{"formula": "ZrMnSi2", "sg": "Pbam, orthorhombic", "xc": "r²SCAN", "electron occupation of the 4d subshell per zirconium atom": 3.3, "centre of gravity of the occupied Zr 4d states with respect to the Fermi energy [eV]": -2.64, "electron occupation of the 3d subshell per manganese atom": 5.9, "centre of gravity of the occupied Mn 3d states with respect to the Fermi energy [eV]": -2.39, "electron occupation of the 3p subshell per silicon atom": 2.9, "centre of gravity of the occupied Si 3p states with respect to the Fermi energy [eV]": -3.75}
{"formula": "C17H16O2", "sg": "P-1", "xc": "r²SCAN+rVV10", "electron occupation of the 2p subshell per carbon atom": 2.8, "C 2p-band center vs. VBM (occupied states) [eV]": -4.75, "electron occupation of the 1s subshell per hydrogen atom": 0.7, "H 1s-band center vs. VBM (occupied states) [eV]": -5.29, "electron occupation of the 2p subshell per oxygen atom": 4.4, "O 2p-band center vs. VBM (occupied states) [eV]": -3.85}
{"formula": "La2PdAu", "sg": "Pmc2_1, orthorhombic", "xc": "r²SCAN", "electron occupation of the 5d subshell per lanthanum atom": 2.1, "centre of gravity of the occupied La 5d states with respect to the Fermi energy [eV]": -2.09, "electron occupation of the 4f subshell per lanthanum atom": 0.2, "centre of gravity of the occupied La 4f states with respect to the Fermi energy [eV]": -2.26, "electron occupation of the 4d subshell per palladium atom": 9.2, "centre of gravity of the occupied Pd 4d states with respect to the Fermi energy [eV]": -3.18}
{"formula": "CeCoAl", "sg": "C2/m, monoclinic", "xc": "r²SCAN", "electron occupation of the 5d subshell per cerium atom": 2.7, "centre of gravity of the occupied Ce 5d states with respect to the Fermi energy [eV]": -2.79, "electron occupation of the 4f subshell per cerium atom": 1.1, "centre of gravity of the occupied Ce 4f states with respect to the Fermi energy [eV]": -1.60, "electron occupation of the 3d subshell per cobalt atom": 7.9, "centre of gravity of the occupied Co 3d states with respect to the Fermi energy [eV]": -2.54}
{"formula": "moganite-type AlPO4", "xc": "r²SCAN", "electron occupation of the 3p subshell per aluminum atom": 0.7, "Al 3p-band center vs. VBM (occupied states) [eV]": -4.32, "electron occupation of the 3p subshell per phosphorus atom": 1.1, "P 3p-band center vs. VBM (occupied states) [eV]": -5.13, "electron occupation of the 2p subshell per oxygen atom": 5.1, "O 2p-band center vs. VBM (occupied states) [eV]": -2.62}
{"formula": "Y2Pt4GeSi3", "sg": "P-4m2, tetragonal", "xc": "r²SCAN", "electron occupation of the 4d subshell per yttrium atom": 2.1, "centre of gravity of the occupied Y 4d states with respect to the Fermi energy [eV]": -2.92, "electron occupation of the 5d subshell per platinum atom": 9.0, "centre of gravity of the occupied Pt 5d states with respect to the Fermi energy [eV]": -4.53, "electron occupation of the 4s subshell per germanium atom": 1.3, "centre of gravity of the occupied Ge 4s states with respect to the Fermi energy [eV]": -9.94}
{"formula": "NbFe4Ni15", "sg": "P4/mmm, tetragonal", "xc": "r²SCAN", "electron occupation of the 4d subshell per niobium atom": 4.4, "centre of gravity of the occupied Nb 4d states with respect to the Fermi energy [eV]": -3.69, "electron occupation of the 3d subshell per iron atom": 6.5, "centre of gravity of the occupied Fe 3d states with respect to the Fermi energy [eV]": -3.87, "electron occupation of the 3d subshell per nickel atom": 8.8, "centre of gravity of the occupied Ni 3d states with respect to the Fermi energy [eV]": -2.45}
{"formula": "Ag2CuCl6", "sg": "P2_1/c, monoclinic", "xc": "r²SCAN+U+rVV10", "electron occupation of the 4d subshell per silver atom": 9.5, "centre of gravity of the occupied Ag 4d states with respect to the Fermi energy [eV]": -3.48, "electron occupation of the 3d subshell per copper atom": 9.3, "centre of gravity of the occupied Cu 3d states with respect to the Fermi energy [eV]": -3.85, "electron occupation of the 3p subshell per chlorine atom": 5.5, "centre of gravity of the occupied Cl 3p states with respect to the Fermi energy [eV]": -2.64}
{"formula": "Ti2Pd2AlSb", "sg": "I-42d, tetragonal", "xc": "r²SCAN", "electron occupation of the 3d subshell per titanium atom": 2.8, "Ti 3d-band center vs. VBM (occupied states) [eV]": -1.53, "electron occupation of the 4d subshell per palladium atom": 9.2, "Pd 4d-band center vs. VBM (occupied states) [eV]": -4.09, "electron occupation of the 3p subshell per aluminum atom": 2.5, "Al 3p-band center vs. VBM (occupied states) [eV]": -1.95}
{"formula": "SrAgGaAl2", "sg": "Imm2, orthorhombic", "xc": "r²SCAN", "electron occupation of the 3p subshell per aluminum atom": 2.5, "centre of gravity of the occupied Al 3p states with respect to the Fermi energy [eV]": -2.73}
{"formula": "KCaBiF6", "sg": "P-6, hexagonal", "xc": "r²SCAN", "electron occupation of the 2p subshell per fluorine atom": 5.7, "F 2p-band center vs. VBM (occupied states) [eV]": -2.11}
{"formula": "C29H28O4", "sg": "I-4", "xc": "r²SCAN+rVV10", "electron occupation of the 2p subshell per carbon atom": 2.8, "C 2p-band center vs. VBM (occupied states) [eV]": -4.70, "electron occupation of the 1s subshell per hydrogen atom": 0.7, "H 1s-band center vs. VBM (occupied states) [eV]": -5.51, "electron occupation of the 2p subshell per oxygen atom": 4.2, "O 2p-band center vs. VBM (occupied states) [eV]": -4.51}
{"formula": "In3GaO6", "sg": "Ia-3", "xc": "r²SCAN", "electron occupation of the 5s subshell per indium atom": 0.5, "In 5s-band center vs. VBM (occupied states) [eV]": -4.59, "electron occupation of the 5p subshell per indium atom": 0.7, "In 5p-band center vs. VBM (occupied states) [eV]": -2.83, "electron occupation of the 4s subshell per gallium atom": 0.6, "Ga 4s-band center vs. VBM (occupied states) [eV]": -5.37}
{"formula": "Sr2YSbO6", "sg": "R-3, rhombohedral", "xc": "r²SCAN", "electron occupation of the 4d subshell per yttrium atom": 1.3, "Y 4d-band center vs. VBM (occupied states) [eV]": -2.23, "electron occupation of the 5s subshell per antimony atom": 0.7, "Sb 5s-band center vs. VBM (occupied states) [eV]": -7.06, "electron occupation of the 5p subshell per antimony atom": 1.1, "Sb 5p-band center vs. VBM (occupied states) [eV]": -3.90}
{"formula": "KBaUO4", "sg": "I4mm, tetragonal", "xc": "r²SCAN+U", "electron occupation of the 5f subshell per uranium atom": 2.6, "U 5f-band center vs. VBM (occupied states) [eV]": -1.59, "electron occupation of the 2p subshell per oxygen atom": 4.8, "O 2p-band center vs. VBM (occupied states) [eV]": -2.91}
{"formula": "MgIn5Sn2", "sg": "Pbam, orthorhombic", "xc": "r²SCAN", "electron occupation of the 5s subshell per indium atom": 1.4, "centre of gravity of the occupied In 5s states with respect to the Fermi energy [eV]": -4.58, "electron occupation of the 5p subshell per indium atom": 1.8, "centre of gravity of the occupied In 5p states with respect to the Fermi energy [eV]": -3.78, "electron occupation of the 5s subshell per tin atom": 1.6, "centre of gravity of the occupied Sn 5s states with respect to the Fermi energy [eV]": -6.59}
{"formula": "CrCo5Ga4", "sg": "P4/mmm, tetragonal", "xc": "r²SCAN", "electron occupation of the 3d subshell per chromium atom": 5.1, "centre of gravity of the occupied Cr 3d states with respect to the Fermi energy [eV]": -2.01, "electron occupation of the 3d subshell per cobalt atom": 8.0, "centre of gravity of the occupied Co 3d states with respect to the Fermi energy [eV]": -1.87, "electron occupation of the 4s subshell per gallium atom": 1.1, "centre of gravity of the occupied Ga 4s states with respect to the Fermi energy [eV]": -7.71}
{"formula": "DyRhSn", "sg": "P-62m, hexagonal", "xc": "r²SCAN", "electron occupation of the 5p subshell per tin atom": 2.7, "centre of gravity of the occupied Sn 5p states with respect to the Fermi energy [eV]": -2.80}
{"formula": "ZrTiNb14", "sg": "Cmmm, orthorhombic", "xc": "r²SCAN", "electron occupation of the 4d subshell per zirconium atom": 3.1, "centre of gravity of the occupied Zr 4d states with respect to the Fermi energy [eV]": -1.56, "electron occupation of the 3d subshell per titanium atom": 2.7, "centre of gravity of the occupied Ti 3d states with respect to the Fermi energy [eV]": -1.18, "electron occupation of the 4d subshell per niobium atom": 4.3, "centre of gravity of the occupied Nb 4d states with respect to the Fermi energy [eV]": -1.63}
{"formula": "L10 NiPt", "sg": "P4/mmm", "xc": "r²SCAN", "electron occupation of the 3d subshell per nickel atom": 8.7, "centre of gravity of the occupied Ni 3d states with respect to the Fermi energy [eV]": -2.04, "electron occupation of the 5d subshell per platinum atom": 9.0, "centre of gravity of the occupied Pt 5d states with respect to the Fermi energy [eV]": -3.72}
{"formula": "AlGePo", "sg": "R-3m, rhombohedral", "xc": "r²SCAN+rVV10", "electron occupation of the 3p subshell per aluminum atom": 1.8, "Al 3p-band center vs. VBM (occupied states) [eV]": -4.65, "electron occupation of the 4s subshell per germanium atom": 1.3, "Ge 4s-band center vs. VBM (occupied states) [eV]": -8.98, "electron occupation of the 4p subshell per germanium atom": 2.8, "Ge 4p-band center vs. VBM (occupied states) [eV]": -3.20}
{"formula": "YPdCuGe2", "sg": "I-4m2, tetragonal", "xc": "r²SCAN", "electron occupation of the 4d subshell per yttrium atom": 2.1, "centre of gravity of the occupied Y 4d states with respect to the Fermi energy [eV]": -2.56, "electron occupation of the 4d subshell per palladium atom": 9.3, "centre of gravity of the occupied Pd 4d states with respect to the Fermi energy [eV]": -3.69, "electron occupation of the 3d subshell per copper atom": 9.7, "centre of gravity of the occupied Cu 3d states with respect to the Fermi energy [eV]": -3.30}
{"formula": "TiNiPt2", "sg": "P4/mmm, tetragonal", "xc": "r²SCAN", "electron occupation of the 3d subshell per titanium atom": 2.8, "centre of gravity of the occupied Ti 3d states with respect to the Fermi energy [eV]": -3.49, "electron occupation of the 3d subshell per nickel atom": 8.9, "centre of gravity of the occupied Ni 3d states with respect to the Fermi energy [eV]": -2.04, "electron occupation of the 5d subshell per platinum atom": 8.9, "centre of gravity of the occupied Pt 5d states with respect to the Fermi energy [eV]": -4.49}
{"formula": "LaAsO", "sg": "P2_1/m, monoclinic", "xc": "r²SCAN", "electron occupation of the 5d subshell per lanthanum atom": 1.3, "centre of gravity of the occupied La 5d states with respect to the Fermi energy [eV]": -3.95, "electron occupation of the 4f subshell per lanthanum atom": 0.2, "centre of gravity of the occupied La 4f states with respect to the Fermi energy [eV]": -3.14, "electron occupation of the 4s subshell per arsenic atom": 1.7, "centre of gravity of the occupied As 4s states with respect to the Fermi energy [eV]": -10.77}
{"formula": "Y3Cu2Ga9", "sg": "Immm, orthorhombic", "xc": "r²SCAN", "electron occupation of the 4d subshell per yttrium atom": 2.2, "centre of gravity of the occupied Y 4d states with respect to the Fermi energy [eV]": -2.58, "electron occupation of the 3d subshell per copper atom": 9.7, "centre of gravity of the occupied Cu 3d states with respect to the Fermi energy [eV]": -3.70, "electron occupation of the 4s subshell per gallium atom": 1.0, "centre of gravity of the occupied Ga 4s states with respect to the Fermi energy [eV]": -7.06}
{"formula": "V2Cu3Sb4", "sg": "P6_3/mmc, hexagonal", "xc": "r²SCAN", "electron occupation of the 3d subshell per vanadium atom": 4.2, "centre of gravity of the occupied V 3d states with respect to the Fermi energy [eV]": -1.95, "electron occupation of the 3d subshell per copper atom": 9.8, "centre of gravity of the occupied Cu 3d states with respect to the Fermi energy [eV]": -3.38, "electron occupation of the 5s subshell per antimony atom": 1.7, "centre of gravity of the occupied Sb 5s states with respect to the Fermi energy [eV]": -10.02}
{"formula": "C20H17F5N2O2", "sg": "P1, triclinic", "xc": "r²SCAN+rVV10", "electron occupation of the 2p subshell per carbon atom": 2.7, "C 2p-band center vs. VBM (occupied states) [eV]": -5.03, "electron occupation of the 1s subshell per hydrogen atom": 0.7, "H 1s-band center vs. VBM (occupied states) [eV]": -5.07, "electron occupation of the 2p subshell per oxygen atom": 4.1, "O 2p-band center vs. VBM (occupied states) [eV]": -4.26}
{"formula": "V2P2O7", "sg": "C2/m", "xc": "r²SCAN+U", "electron occupation of the 3d subshell per vanadium atom": 3.4, "V 3d-band center vs. VBM (occupied states) [eV]": -0.72, "electron occupation of the 3p subshell per phosphorus atom": 0.9, "P 3p-band center vs. VBM (occupied states) [eV]": -7.98, "electron occupation of the 2p subshell per oxygen atom": 4.9, "O 2p-band center vs. VBM (occupied states) [eV]": -5.77}
{"formula": "Y3PdGa3", "sg": "C2/m, monoclinic", "xc": "r²SCAN", "electron occupation of the 4d subshell per yttrium atom": 1.9, "centre of gravity of the occupied Y 4d states with respect to the Fermi energy [eV]": -1.84, "electron occupation of the 4d subshell per palladium atom": 9.2, "centre of gravity of the occupied Pd 4d states with respect to the Fermi energy [eV]": -3.34, "electron occupation of the 4s subshell per gallium atom": 1.1, "centre of gravity of the occupied Ga 4s states with respect to the Fermi energy [eV]": -6.31}
{"formula": "Hf3GeP2", "sg": "Immm, orthorhombic", "xc": "r²SCAN", "electron occupation of the 3p subshell per phosphorus atom": 3.8, "centre of gravity of the occupied P 3p states with respect to the Fermi energy [eV]": -4.52}
{"formula": "TlLaCdCl6", "sg": "P-31c, trigonal", "xc": "r²SCAN+rVV10", "electron occupation of the 6s subshell per thallium atom": 2.0, "Tl 6s-band center vs. VBM (occupied states) [eV]": -2.63, "electron occupation of the 6p subshell per thallium atom": 0.7, "electron occupation of the 5d subshell per lanthanum atom": 1.5, "electron occupation of the 4f subshell per lanthanum atom": 0.2, "La 4f-band center vs. VBM (occupied states) [eV]": -1.45}
{"formula": "BaPuTiO6", "sg": "P-31c", "xc": "r²SCAN+U", "electron occupation of the 5p subshell per barium atom": 5.9, "Ba 5p-band center vs. VBM (occupied states) [eV]": -10.85, "electron occupation of the 6d subshell per plutonium atom": 1.6, "Pu 6d-band center vs. VBM (occupied states) [eV]": -3.90, "electron occupation of the 5f subshell per plutonium atom": 4.7, "Pu 5f-band center vs. VBM (occupied states) [eV]": -2.08}